{"formula": "GaBPAs", "sg": "R3m, rhombohedral", "case": "(0001) in-plane biaxial strain of +1.2%", "xc": "BEEF-vdW", "cell volume per atom [A^3/atom]": 17.9}
{"formula": "LiCeClF₄", "sg": "C2/m, monoclinic", "xc": "r²SCAN", "cell volume per atom [A^3/atom]": 17.2}